First-principles data

TiP (P63/mmc); DFT-r2SCAN; density: 4.13 g cm⁻³; signed distance to the hull of all other phases (positive above): 47 meV per atom; crystal binding energy relative to isolated atoms: 5.30 eV atom⁻¹; N(E_F): 0.74 per eV per atom; vs measured: TiP (hexagonal, P63/mmc): density = 4.27 g/cm³ (theoretical density)
SnLi2O3 (C2/m); DFT-PBE; density: 4.84 g cm⁻³; signed distance to the hull of all other phases (positive above): -60 meV per atom; crystal binding energy relative to isolated atoms: 4.49 eV atom⁻¹; vs measured: SnLi2O3 (β, C2/c): density = 4.98 g/cm³ (single crystal, X-ray density, X-ray diffraction)
RuYSb (F-43m); DFT-r2SCAN; density: 7.51 g cm⁻³; signed distance to the hull of all other phases (positive above): 380 meV per atom; crystal binding energy relative to isolated atoms: 4.87 eV atom⁻¹; N(E_F): 1.36 per eV per atom
fluorite-type SnO2; DFT-PBEsol; density: 7.592 g cm⁻³; mean NN distance: 2.204 Å; unit cell dimension a: 5.090 Å; shortest Sn–X distance (X any atom): 2.204 Å; vs measured: SnO2 (P42/mnm): density = 7 g/cm³ (288 to 298 K)
BiSCl (Pnma); DFT-r2SCAN; density: 5.65 g cm⁻³; signed distance to the hull of all other phases (positive above): -35 meV per atom; crystal binding energy relative to isolated atoms: 2.94 eV atom⁻¹; vs measured: density = 6.04 g/cm³ (298 K, X-ray)
BeZnS2 (I-42d); DFT-r2SCAN; density: 3.42 g cm⁻³; signed distance to the hull of all other phases (positive above): 12 meV per atom; crystal binding energy relative to isolated atoms: 3.88 eV atom⁻¹
RhLiO3 (R3c); DFT-r2SCAN; density: 5.48 g cm⁻³; crystal binding energy relative to isolated atoms: 4.26 eV atom⁻¹; N(E_F): 0.293 per eV per atom
YSr2NaSe4 (Cmmm); DFT-r2SCAN; density: 4.37 g cm⁻³; signed distance to the hull of all other phases (positive above): 22 meV per atom; crystal binding energy relative to isolated atoms: 4.53 eV atom⁻¹
UO2Cl2 (Pnma); r²SCAN+rVV10; density: 5.47 g cm⁻³; signed distance to the hull of all other phases (positive above): -82 meV per atom; crystal binding energy relative to isolated atoms: 5.51 eV atom⁻¹; vs measured: density = 5.43 g/cm³
PdMg6 (I4/mmm); DFT-r2SCAN; density: 2.90 g cm⁻³; signed distance to the hull of all other phases (positive above): 40 meV per atom; crystal binding energy relative to isolated atoms: 2.26 eV atom⁻¹; N(E_F): 0.40 per eV per atom
Be2NiW2Si (Cmcm); DFT-r2SCAN; density: 11.64 g cm⁻³; signed distance to the hull of all other phases (positive above): -78 meV per atom; crystal binding energy relative to isolated atoms: 5.91 eV atom⁻¹; N(E_F): 0.22 per eV per atom
Ba3Nb2W2O13 (I4/mmm), no spin; DFT-r2SCAN; density: 7.19 g cm⁻³; crystal binding energy relative to isolated atoms: 6.41 eV atom⁻¹; N(E_F): 0.25 per eV per atom
RhLiF6 (R-3); DFT-r2SCAN; density: 3.87 g cm⁻³; signed distance to the hull of all other phases (positive above): -27 meV per atom; crystal binding energy relative to isolated atoms: 3.55 eV atom⁻¹
Hf3Te4S2 (P3m1); r²SCAN+rVV10; density: 7.34 g cm⁻³; signed distance to the hull of all other phases (positive above): 23 meV per atom; crystal binding energy relative to isolated atoms: 5.26 eV atom⁻¹; N(E_F): 0.11 per eV per atom
BaTe2 (I4/mmm); DFT-PBE; density: 5.03 g cm⁻³; signed distance to the hull of all other phases (positive above): 95 meV per atom; crystal binding energy relative to isolated atoms: 3.36 eV atom⁻¹
Zn4AgCu3 (Im-3m); DFT-r2SCAN; density: 8.75 g cm⁻³; signed distance to the hull of all other phases (positive above): 57 meV per atom; crystal binding energy relative to isolated atoms: 2.60 eV atom⁻¹; N(E_F): 0.23 per eV per atom